r²SCAN, against HSE06's band edges predicts that a cobalt interstitial defect in ordered CdGeAs0.5P1.5 (No. 5) has a defect donor level below the conduction band edge of 0.55 eV, an acceptor level position above Ev of 1.33 eV and an ionisation energy of the defect's deepest level with respect to the closer band edge of 0.55 eV.
r²SCAN, against HSE06's band edges gives a tin substitutional on tellurium in B3 beryllium telluride a defect donor level below the conduction band edge of 2.17 eV, an acceptor level position above Ev of 1.34 eV and an ionisation energy of the defect's deepest level with respect to the closer band edge of 1.34 eV.
r²SCAN, against HSE06's band edges predicts that an iron substitutional on yttrium in YWN3 (No. 15) has a defect donor level below the conduction band edge of 2.77 eV, an acceptor level position above Ev of 2.18 eV and an ionisation energy of the defect's deepest level with respect to the closer band edge of 1.20 eV.
r²SCAN, against HSE06's band edges predicts that a cobalt interstitial defect in NiSi64 (No. 166) has a defect donor level below the conduction band edge of 0.29 eV, an acceptor level position above Ev of 0.76 eV and an ionisation energy of the defect's deepest level with respect to the closer band edge of 0.29 eV.